SrAg2InGa (Imm2) by r²SCAN => superconducting critical temperature Tc at μ* = 0.10 0.38 K, superconducting critical temperature Tc at μ* = 0.16 0.00 K
L12 Ni3Ge (Pm-3m) by r²SCAN => superconducting critical temperature Tc at μ* = 0.10 0.00 K, superconducting critical temperature Tc at μ* = 0.16 0.00 K
L12 LaTl3 (Pm-3m) by PBEsol with spin–orbit coupling => superconducting critical temperature Tc at μ* = 0.10 2.6 K, superconducting critical temperature Tc at μ* = 0.16 1.3 K
VW2Mo (F-43m) by r²SCAN => superconducting critical temperature Tc at μ* = 0.10 0.00 K, superconducting critical temperature Tc at μ* = 0.16 0.00 K
NaCl-type indium arsenide by r²SCAN => superconducting critical temperature Tc at μ* = 0.10 9.5 K, superconducting critical temperature Tc at μ* = 0.16 6.7 K
CaCu2Ge2 (I4/mmm) by r²SCAN => superconducting critical temperature Tc at μ* = 0.10 0.00 K, superconducting critical temperature Tc at μ* = 0.16 0.00 K
Sc3AlO (Pm-3m) by r²SCAN => superconducting critical temperature Tc at μ* = 0.10 1.2 K, superconducting critical temperature Tc at μ* = 0.16 0.18 K
HfNi2Si2 (I4/mmm) by r²SCAN => superconducting critical temperature Tc at μ* = 0.10 0.10 K, superconducting critical temperature Tc at μ* = 0.16 0.00 K
C15 LaMg2 (Fd-3m) by r²SCAN => superconducting critical temperature Tc at μ* = 0.10 1.5 K, superconducting critical temperature Tc at μ* = 0.16 0.57 K
LaHf2Ir2 (I4/mmm) by r²SCAN => superconducting critical temperature Tc at μ* = 0.10 1.0 K, superconducting critical temperature Tc at μ* = 0.16 0.27 K
Nb3Au2 (I4/mmm) by r²SCAN => superconducting critical temperature Tc at μ* = 0.10 1.9 K, superconducting critical temperature Tc at μ* = 0.16 0.52 K
Zr2AlC (R-3m) by r²SCAN => superconducting critical temperature Tc at μ* = 0.10 0.37 K, superconducting critical temperature Tc at μ* = 0.16 0.00 K
Heusler ScPd2Al (Fm-3m) by r²SCAN => superconducting critical temperature Tc at μ* = 0.10 1.3 K, superconducting critical temperature Tc at μ* = 0.16 0.43 K
Ca2Ni2Zn3 (C2/m) by r²SCAN => superconducting critical temperature Tc at μ* = 0.10 0.16 K, superconducting critical temperature Tc at μ* = 0.16 0.00 K
LaPt2B (P6222) by r²SCAN => superconducting critical temperature Tc at μ* = 0.10 0.00 K, superconducting critical temperature Tc at μ* = 0.16 0.00 K
V5SiB2 T2 phase by r²SCAN => superconducting critical temperature Tc at μ* = 0.10 0.00 K, superconducting critical temperature Tc at μ* = 0.16 0.00 K
LaBiS (P4/nmm) by r²SCAN => superconducting critical temperature Tc at μ* = 0.10 0.00 K, superconducting critical temperature Tc at μ* = 0.16 0.00 K
tantalum disilicide (I4/mmm) by PBEsol with spin–orbit coupling => superconducting critical temperature Tc at μ* = 0.10 0.00 K, superconducting critical temperature Tc at μ* = 0.16 0.00 K
SrMg2Pd (Cmcm) by r²SCAN => superconducting critical temperature Tc at μ* = 0.10 0.00 K, superconducting critical temperature Tc at μ* = 0.16 0.00 K
Mg4RuIrGe2 (P-6m2) by r²SCAN => superconducting critical temperature Tc at μ* = 0.10 2.8 K, superconducting critical temperature Tc at μ* = 0.16 1.1 K
YIrAl5 (P4/mmm) by PBEsol with spin–orbit coupling => superconducting critical temperature Tc at μ* = 0.10 0.00 K, superconducting critical temperature Tc at μ* = 0.16 0.00 K
tungsten digermanide (I4/mmm) by r²SCAN => superconducting critical temperature Tc at μ* = 0.10 0.00 K, superconducting critical temperature Tc at μ* = 0.16 0.00 K
Zr2InC MAX phase (P63/mmc) by r²SCAN => superconducting critical temperature Tc at μ* = 0.10 0.00 K, superconducting critical temperature Tc at μ* = 0.16 0.00 K
Nb5Pd4P4 (I4/m) by r²SCAN => superconducting critical temperature Tc at μ* = 0.10 1.1 K, superconducting critical temperature Tc at μ* = 0.16 0.19 K
vanadium aluminum carbide (R3m) by r²SCAN => superconducting critical temperature Tc at μ* = 0.10 1.2 K, superconducting critical temperature Tc at μ* = 0.16 0.15 K